kurgantaite (SrCaB5O9Cl·H2O)
functional: DFT-r2SCAN
remark: signs depend on the cell's orientation
electro-optic coefficient r52: -0.26 pm/V
electro-optic coefficient r61: 0.23 pm/V
electro-optic coefficient r63: -0.16 pm/V
electro-optic coefficient r43: -0.09 pm/V
electro-optic coefficient r11: -0.06 pm/V
electro-optic coefficient r22: -0.04 pm/V

PtCdIn2 (Cmcm)
functional: DFT-r2SCAN
mean atomic volume: 23.6 A^3/atom

orthorhombic LiHgI3 (Cmc21, No. 36)
functional: DFT-HSE06
calculated minimum vertical gap between the valence and conduction bands: 2.71 eV
calculated band gap including spin-orbit coupling: 2.37 eV
calculated direct band gap with SOC: 2.37 eV

tetragonal Y3Ru2Ga (P4/mmm, No. 123)
functional: DFT-r2SCAN
formation energy from the elements: -0.46 eV/atom

tetragonal manganese(II) dicyanamide (P42/mnm, No. 136)
functional: DFT-HSE06
calculated band-gap energy: 4.96 eV

monoclinic C9H14O6 (P21, No. 4)
functional: r²SCAN+rVV10
formation energy from the elements: -0.50 eV/atom

Au8Al2Sn (C2/m)
functional: DFT-r2SCAN
interband contribution to ε2 at 0.5 eV: 114
interband contribution to ε2 at 0.75 eV: 70
interband contribution to ε2 at 1 eV: 50
interband contribution to ε2 at 1.25 eV: 38
interband contribution to ε2 at 1.5 eV: 31
interband contribution to ε2 at 2 eV: 20

cubic tricalcium diphosphide (Ia-3, No. 206)
functional: r²SCAN+rVV10
E_above_hull: 29 meV per atom
atomization energy per atom: 4.05 eV/atom
crystal density: 2.03 g/cm³
measured: Ca3P2 (trigonal, R3m): density = 2.51 g/cm³

MgGa2GeN4 (Pmn21), (230) surface
functional: DFT-r2SCAN
specific surface energy: 1.84 J/m^2

trigonal Ba6PdAu (P-31c, No. 163)
functional: DFT-r2SCAN
magnetisation μ0M: 0.012 T
spin polarization P at the Fermi energy: 1 %

orthorhombic Sr6Sn5N2 (Pmmn, No. 59)
functional: DFT-r2SCAN
density of states at the Fermi level: 0.13 per eV per atom

KVHSe2O7 (P21/m)
functional: DFT-HSE06
calculated minimum vertical gap between the valence and conduction bands: 3.77 eV